DFT results

| Crystal | Method | Remark | Vibrational entropy at 300 K [k_B per atom] | Zero-point energy [meV/atom] |
|---|---|---|---|---|
| a-Ga0.59Sn0.41O1.705 | r2SCAN+rVV10 | a learned potential made the glass | 2.31 | 70.4 |
| amorphous Si81N12O7 at 2.475 g/cm³ | r2SCAN+rVV10 | a learned potential made the glass | 2.15 | 72.7 |
| a-C26O10Si64 (2.358 g/cm3) | r2SCAN+rVV10 | a learned potential made the glass | 1.80 | 83.1 |
| amorphous Si52B48 oxynitride with 21% N | r2SCAN+rVV10 | a learned potential made the glass | 1.54 | 118 |
| a-C26H24O6Si44 (2.116 g/cm3) | r2SCAN+rVV10 | a learned potential made the glass | 1.35 | 124 |
| amorphous Sb58Te42 | r2SCAN+rVV10 | a learned potential made the glass | 6.03 | 17.0 |
| a-Zn0.71Ga0.15In0.14O1.145 | r2SCAN+rVV10 | a learned potential made the glass | 2.77 | 59.8 |
| Co9Fe65Si6Zr20 metallic glass | r²SCAN | a learned potential made the glass | 3.73 | 34.9 |
| a-As5S85Se10 | r2SCAN+rVV10 | a learned potential made the glass | 4.10 | 40.6 |
| a-Zr0.61Al0.39OxNy (N/(N+O) = 0.44) | r2SCAN+rVV10 | a learned potential made the glass | 2.01 | 76.9 |
| a-As38Se36Te26 | r2SCAN+rVV10 | a learned potential made the glass | 5.33 | 23.6 |
| a-Si0.63Y0.25Al0.12O1.815 | r2SCAN+rVV10 | a learned potential made the glass | 1.91 | 93.1 |
| a-Hf0.46Al0.29Ta0.25O1.98 | r2SCAN+rVV10 | a learned potential made the glass | 2.23 | 74.9 |
| amorphous As49Sb16S22Se13 | r2SCAN+rVV10 | a learned potential made the glass | 4.65 | 29.3 |
| a-Ge23Se10Si5Te62 | r2SCAN+rVV10 | a learned potential made the glass | 5.51 | 22.7 |
| amorphous Ti65Hf25Y10 oxide | r2SCAN+rVV10 | a learned potential made the glass | 2.19 | 72.1 |
| a-C0.95H0.05 (3.084 g/cm3) | r2SCAN+rVV10 | a learned potential made the glass; the glass is under strong stress | 0.419 | 182 |
| amorphous Ge25Si25Te50 | r2SCAN+rVV10 | a learned potential made the glass | 4.79 | 30.2 |
| amorphous As37Te63 | r2SCAN+rVV10 | a learned potential made the glass | 5.72 | 20.2 |
| a-Nb0.73Bi0.27O2.23 | r2SCAN+rVV10 | a learned potential made the glass | 2.62 | 66.8 |
| amorphous Y39Hf31Zr30 oxynitride with 29% N | r2SCAN+rVV10 | a learned potential made the glass | 2.48 | 64.4 |
| a-Sb31Se69 | r2SCAN+rVV10 | - | 5.41 | 22.0 |
| a-Ta0.6Si0.4O2.3 | r2SCAN+rVV10 | a learned potential made the glass | 2.16 | 84.0 |
| a-Si0.5Te0.5 | r2SCAN+rVV10 | a learned potential made the glass | 4.28 | 37.9 |
| amorphous Sb37Ge14S49 | r2SCAN+rVV10 | a learned potential made the glass | 4.46 | 32.3 |
| a-Te0.9Si0.1 | r2SCAN+rVV10 | a learned potential made the glass | 5.92 | 20.3 |
| amorphous W56N39Pd5 | r²SCAN | a learned potential made the glass | 3.15 | 55.5 |
| amorphous Si78B22 oxynitride with 43% N | r2SCAN+rVV10 | a learned potential made the glass | 1.36 | 114 |
| amorphous Sn74Si26 oxide | r2SCAN+rVV10 | a learned potential made the glass | 2.21 | 77.9 |
| amorphous As24Te76 | r2SCAN+rVV10 | - | 5.94 | 18.5 |
| Co81Ta19 metallic glass | r²SCAN | a learned potential made the glass | 3.86 | 33.5 |
| a-Si0.88Zr0.12OxNy (N/(N+O) = 0.72) | r2SCAN+rVV10 | a learned potential made the glass | 1.40 | 105 |